r2SCAN run on double perovskite Ca2MgWO6 finished: vibrational free energy (50 K) = 67 meV/atom, vibrational free energy (100 K) = 66 meV/atom, vibrational free energy (200 K) = 57 meV/atom, vibrational free energy (298 K) = 42 meV/atom, vibrational free energy (600 K) = -42 meV/atom, vibrational free energy (1000 K) = -209 meV/atom
r²SCAN+rVV10 run on NiSb(10-10) on SrO(100) finished: shortest distance across = 3.32 Å, interface dipole = 1.16 eV
HSE06 + spin-orbit coupling run on ordered HfSe0.5S1.5 [P-3m1], p-type conduction finished: highest power factor over relaxation time (300 K) = 13 ×10¹⁰ W/(m K² s), highest power factor over relaxation time (600 K) = 31 ×10¹⁰ W/(m K² s), highest power factor over relaxation time (900 K) = 48 ×10¹⁰ W/(m K² s)
r2SCAN run on AuGeTe [Pmn21] finished: least plasma energy over polarisations = 1.66 eV, ratio of the second-greatest to the greatest of the three principal plasma energies = 0.74, share of sunlight that a flat surface absorbs = 50 %, transmittance of daylight through a film 10 nm thick = 18 %, plasmonic quality −ε1/ε2 at 633 nm = 0.00, reflectance at 633 nm = 51 %
r2SCAN run on ZrCuSiAs [P4/nmm] finished: phonon-limited resistivity at 300 K = 18.0 μΩ cm
G0W0 from r²SCAN run on Ag3CdIn4 [R-3m], start: r²SCAN finished: lifetime of electrons at 2 eV by G0W0 = 14.6 fs, inelastic mean free path of electrons at 2 eV by G0W0 = 21.3 nm, lifetime of holes at 2 eV by G0W0 = 11.4 fs, inelastic mean free path of holes at 2 eV by G0W0 = 11.9 nm, inelastic mean free path of electrons at 5 eV by G0W0 = 4.2 nm
MS1 run on Ni2AuGa [P4/mmm], v(Au)^{0} center, 32-atom cell finished: density of states within about 0.4 eV of the Fermi level = 0.723 states/eV per atom
r²SCAN+rVV10 run on C6H12O4·H2O [C2] finished: distance to the next valence band = 0.18 eV
r2SCAN run on TiFe2Al5 [I4/mmm] finished: Curie temperature = 604 K, mean field temperature = 1300 K, Curie Weiss temperature = 1300 K, magnon bandwidth = 461 meV
r²SCAN+rVV10 with HSE06 band edges run on film of MnSe(100) on CdP2(100) finished: valence offset (film less substrate) = 0.24 eV, conduction offset (film less substrate) = 0.32 eV
r2SCAN run on Ta2Ru3Sn2 [R3m], at 600 K finished: median free path (heat carriers) = 25 nm, median speed (heat carriers) = 2.6 km/s, median lifetime (heat carriers) = 8.0 ps
r2SCAN run on Ba3FeWN5 [P-1] finished: calculated least direct gap = 1.60 eV
PBEsol run on BeCd6Te7 [R3], on the lattice of BeHg6Te7 finished: mean distance to the nearest neighbour = 2.683 Å, mean distance from the Cd site to its 4 nearest neighbours = 2.813 Å
r2SCAN run on ZrPtAl5 [P4/mmm] finished: bulk modulus = 123 GPa
HSE06 + spin-orbit coupling run on TiSnO4 [Cmmm], mobile electrons finished: Seebeck coefficient at 600 K (doping 1e+18 per cm³) = -535 μV/K, Seebeck coefficient at 600 K (doping 1e+19 per cm³) = -339 μV/K, Seebeck coefficient at 600 K (doping 1e+20 per cm³) = -159 μV/K, Seebeck coefficient at 600 K (doping 1e+21 per cm³) = -53 μV/K
r2SCAN run on Y3Bi5O12 [I-43m] finished: largest Pockels coefficient = 2.28 pm/V, largest n3r = 24.4 pm/V, largest n3r over the permittivity along the field = 1.34 pm/V, refractive index = 2.205